Mg6B14O26(SO4) (R3, No. 146) / PBEsol / volume: 8.9 Å³ per atom
Rh2SbTe6 (P21) / r2SCAN+rVV10 / net moment: 0.00 μB per atom
NaInSiS4 (Cmcm, No. 63) / r²SCAN / mean electron mass: 0.34 electron masses
Sr3Mg (P4/mmm, No. 123) / r²SCAN / volume: 46.9 Å³ per atom
AgCuCdSnSe4 (I-4), Cu vacancy / HSE06 / transition level above valence band (0/-1): 0.03 eV / transition level below conduction band (0/-1): 0.58 eV
C6H6ONBr (P2_1, No. 4) / r2SCAN+rVV10 / calculated least direct gap: 3.91 eV
Zr2IrPd (Amm2) / r²SCAN / states at the Fermi level per eV per atom of its element (Zr 4d): 1.06 / states at the Fermi level per eV per atom of its element (Ir 5d): 0.37 / states at the Fermi level per eV per atom of its element (Pd 4d): 0.14
MgPtTe (F-43m) / HSE06 / calculated band gap: 0.00 eV
Sr4Ti3O10 (I4/mmm), electrons / r2SCAN with spin–orbit coupling / Seebeck coefficient at 900 K (doping 1e+18 per cm³): -648 μV/K / Seebeck coefficient at 900 K (doping 1e+19 per cm³): -450 μV/K / Seebeck coefficient at 900 K (doping 1e+20 per cm³): -254 μV/K / Seebeck coefficient at 900 K (doping 1e+21 per cm³): -98 μV/K
Sr2MgWO6 (I4/m), Nb on W's site / r2SCAN with HSE06 band edges / unpaired electrons (charge +1): 0.00 / unpaired electrons (charge 0): 1 / unpaired electrons (charge -1): 0.00
wurtzite AlN (P63mc), B on Al's site next to interstitial N / HSE06 (remark: the host may rearrange around B_Al–N_i(-3); B_Al–N_i(-3) may not be converged) / metastable transition level above valence band (-2/-3): 4.21 eV / metastable transition level below conduction band (-2/-3): 1.39 eV
K3ScSi2O7 (P6_3/mmc, No. 194), at 300 kelvin / r²SCAN / frequency below which heat is carried (50%): 118 cm-1 / frequency below which heat is carried (90%): 361 cm-1
LaCu3Ga2 (P6_3/mmc, No. 194) / r²SCAN / plasma frequency: 4.85 eV / rms Fermi velocity: 5.88 ×10⁵ m/s / resistivity times mean free path: 13.0 ×10⁻¹⁶ Ω m² / lowest plasma frequency: 4.14 eV / highest plasma frequency: 5.16 eV / resistivity times mean free path along best axis: 11.8 ×10⁻¹⁶ Ω m²
Cu3VTe3S (R3m, No. 160), at 300 kelvin / r²SCAN / frequency below which heat is carried (50%): 37 cm-1 / frequency below which heat is carried (90%): 63 cm-1
HfTi2InC (P4/mmm, No. 123) / r²SCAN / density of states within about 0.2 eV of the Fermi level: 0.696 states/eV per atom
Ta3B2S3 (P3m1, No. 156) / r²SCAN / net moment: 0.00 μB per atom
Y2Sn5 (Pmmn, No. 59) / r²SCAN / mean Bader charge (Y): 1.55 e / mean Bader charge (Sn): -0.62 e
Na2Pd3O4 (Immm, No. 71), -1% [001] uniaxial strain / optPBE-vdW / energy relative to the unstrained cell: 0.524 meV/atom / uniaxial stress, positive in tension: -1.101 GPa
Ba7Bi2SbO2 (I4/mmm, No. 139) / r2SCAN+rVV10 / reflectance (450 nm): 32 % / reflectance (550 nm): 33 % / reflectance (633 nm): 29 % / reflectance (650 nm): 29 %
MoMn2P12 (C2/c, No. 15) / r²SCAN / static permittivity: 26.1
Cu2Al4AsPSe4 (C222, No. 21) / vdW-DF-C09 / hole mass (harmonic mean over directions): 0.400 m_e / energy of mixing from CuAl2AsSe2 and CuAl2PSe2 in the I-4m2 structure: 0.319 meV/atom
Ta2ZnC (R-3m, No. 166) / TM / density of states within about 0.2 eV of the Fermi level: 0.285 states/eV per atom / mean Fermi velocity: 3.712 10⁵ m/s
M-YTaO4 (C2/c), K substituting for Y, 1 in 8 / HSE06 / lattice constant a: 7.159 Å / lattice constant b: 11.00 Å / lattice constant c: 5.110 Å / mean distance from the doped site to its 8 nearest neighbours: 2.678 Å / change in volume per atom: 3.135 %
NdB6 (Pm-3m, No. 221) / r²SCAN / mean Bader charge (Nd): 1.83 e / mean Bader charge (B): -0.30 e